{"compound": "Co2TiSc2", "space_group": "C2/c, #15", "method": "r2SCAN", "Ti quadrupolar coupling constant C_Q (absolute value) [MHz]": 22.9, "highest-frequency Ti NQR line [MHz]": 4.67, "EFG V_zz (Co) [×10²¹ V/m²]": -1.76, "EFG asymmetry (Co)": 0.18, "Co quadrupolar coupling constant C_Q (absolute value) [MHz]": 17.9, "highest-frequency Co NQR line [MHz]": 3.83}
{"compound": "Ni4MgCa2As3", "space_group": "P-4m2, #115", "method": "r2SCAN", "Mg quadrupolar coupling constant C_Q (absolute value) [MHz]": 0.505, "highest-frequency Mg NQR line [MHz]": 0.151}
{"compound": "W4SiB", "space_group": "P4/mcc, #124", "method": "r2SCAN", "B quadrupolar coupling constant C_Q (absolute value) [MHz]": 1.06, "highest-frequency B NQR line [MHz]": 0.528}
{"compound": "TiAl2SrO6", "space_group": "C2/c, #15", "method": "r2SCAN", "Al quadrupolar coupling constant C_Q (absolute value) [MHz]": 2.15, "highest-frequency Al NQR line [MHz]": 0.577, "EFG V_zz (Ti) [×10²¹ V/m²]": -7.49, "EFG asymmetry (Ti)": 0.67, "Ti quadrupolar coupling constant C_Q (absolute value) [MHz]": 44.7, "highest-frequency Ti NQR line [MHz]": 9.13}
{"compound": "VMn2S6", "space_group": "C2/m, #12", "method": "r²SCAN+rVV10", "V quadrupolar coupling constant C_Q (absolute value) [MHz]": 3.77, "highest-frequency V NQR line [MHz]": 0.751}
{"compound": "Al2IrLa", "space_group": "R-3m, #166", "method": "r2SCAN", "Al quadrupolar coupling constant C_Q (absolute value) [MHz]": 10.8, "highest-frequency Al NQR line [MHz]": 3.25}
{"compound": "ThCaTl2Se4", "space_group": "P2/m, #10", "method": "r²SCAN+rVV10", "Th quadrupolar coupling constant C_Q (absolute value) [MHz]": 997, "highest-frequency Th NQR line [MHz]": 265}
{"compound": "In3Ir2TiHf2", "space_group": "Amm2, #38", "method": "r2SCAN", "Ti quadrupolar coupling constant C_Q (absolute value) [MHz]": 29.1, "highest-frequency Ti NQR line [MHz]": 6.14}
{"compound": "PtPdSrBa", "space_group": "Amm2, #38", "method": "r2SCAN", "Sr quadrupolar coupling constant C_Q (absolute value) [MHz]": 29.1, "highest-frequency Sr NQR line [MHz]": 4.82}
{"compound": "GaPt3Ca2Ge4", "space_group": "P-4m2, #115", "method": "r2SCAN", "Ga quadrupolar coupling constant C_Q (absolute value) [MHz]": 22.0, "highest-frequency Ga NQR line [MHz]": 11.0}
{"compound": "ZnRbI3", "space_group": "Cmc2_1, #36", "method": "r²SCAN+rVV10", "Zn quadrupolar coupling constant C_Q (absolute value) [MHz]": 7.86, "highest-frequency Zn NQR line [MHz]": 2.28}
{"compound": "La2Ni3RuSb4", "space_group": "P-4m2", "method": "r2SCAN", "Ru quadrupolar coupling constant C_Q (absolute value) [MHz]": 72.9, "highest-frequency Ru NQR line [MHz]": 21.9}
{"compound": "Sc4Ru2PdCu", "space_group": "R-3m", "method": "r2SCAN", "Pd quadrupolar coupling constant C_Q (absolute value) [MHz]": 7.53, "highest-frequency Pd NQR line [MHz]": 2.26, "EFG V_zz (Cu) [×10²¹ V/m²]": 0.12, "EFG asymmetry (Cu)": 0.00, "Cu quadrupolar coupling constant C_Q (absolute value) [MHz]": 0.650, "highest-frequency Cu NQR line [MHz]": 0.325}
{"compound": "C15H18ClNO2", "space_group": "P-1, #2", "method": "r²SCAN+rVV10", "Cl quadrupolar coupling constant C_Q (absolute value) [MHz]": 67.8, "highest-frequency Cl NQR line [MHz]": 34.0}
{"compound": "SrNaP", "space_group": "P-62m, #189", "method": "r²SCAN+rVV10", "Sr quadrupolar coupling constant C_Q (absolute value) [MHz]": 45.8, "highest-frequency Sr NQR line [MHz]": 7.64}
{"compound": "C7H11NOS", "space_group": "P-1, #2", "method": "r²SCAN+rVV10", "N quadrupolar coupling constant C_Q (absolute value) [MHz]": 3.25, "highest-frequency N NQR line [MHz]": 2.75, "EFG V_zz (S) [×10²¹ V/m²]": -25.1, "EFG asymmetry (S)": 0.57, "S quadrupolar coupling constant C_Q (absolute value) [MHz]": 42.1, "highest-frequency S NQR line [MHz]": 22.2}
{"compound": "MnRbAs", "space_group": "P4/nmm, #129", "method": "r²SCAN+rVV10", "Mn quadrupolar coupling constant C_Q (absolute value) [MHz]": 19.2, "highest-frequency Mn NQR line [MHz]": 5.76, "EFG V_zz (As) [×10²¹ V/m²]": 0.037, "EFG asymmetry (As)": 0.00, "As quadrupolar coupling constant C_Q (absolute value) [MHz]": 0.279, "highest-frequency As NQR line [MHz]": 0.139}
{"compound": "Nb2Mg2CuO8", "space_group": "C2/c, #15", "method": "r²SCAN+U", "Mg quadrupolar coupling constant C_Q (absolute value) [MHz]": 6.70, "highest-frequency Mg NQR line [MHz]": 1.93, "EFG V_zz (Nb) [×10²¹ V/m²]": 8.15, "EFG asymmetry (Nb)": 0.21, "Nb quadrupolar coupling constant C_Q (absolute value) [MHz]": 63.1, "highest-frequency Nb NQR line [MHz]": 10.5}
{"compound": "TmAsS", "space_group": "Pnma", "method": "r2SCAN", "S quadrupolar coupling constant C_Q (absolute value) [MHz]": 4.43, "highest-frequency S NQR line [MHz]": 2.22}
{"compound": "SnMn2Na2S6", "space_group": "C2/m, #12", "method": "r2SCAN", "Mn quadrupolar coupling constant C_Q (absolute value) [MHz]": 7.26, "highest-frequency Mn NQR line [MHz]": 2.16, "EFG V_zz (Sn) [×10²¹ V/m²]": 10.4, "EFG asymmetry (Sn)": 0.20}
{"compound": "GaBiCaB2O7", "space_group": "Cmm2, #35", "method": "r2SCAN", "Bi quadrupolar coupling constant C_Q (absolute value) [MHz]": 111, "highest-frequency Bi NQR line [MHz]": 17.0, "EFG V_zz (Ga) [×10²¹ V/m²]": 5.08, "EFG asymmetry (Ga)": 0.24, "Ga quadrupolar coupling constant C_Q (absolute value) [MHz]": 21.0, "highest-frequency Ga NQR line [MHz]": 10.6}
{"compound": "InNi5Sb", "space_group": "P4/mmm, #123", "method": "r2SCAN", "Sb quadrupolar coupling constant C_Q (absolute value) [MHz]": 41.7, "highest-frequency Sb NQR line [MHz]": 12.5}
{"compound": "InRh5Ca2As2", "space_group": "P4/mbm, #127", "method": "r2SCAN", "In quadrupolar coupling constant C_Q (absolute value) [MHz]": 33.3, "highest-frequency In NQR line [MHz]": 5.55, "EFG V_zz (As) [×10²¹ V/m²]": -2.35, "EFG asymmetry (As)": 0.16, "As quadrupolar coupling constant C_Q (absolute value) [MHz]": 17.7, "highest-frequency As NQR line [MHz]": 8.88}
{"compound": "CuPdLa2Ge4", "space_group": "Amm2, #38", "method": "r2SCAN", "Cu quadrupolar coupling constant C_Q (absolute value) [MHz]": 3.44, "highest-frequency Cu NQR line [MHz]": 1.77}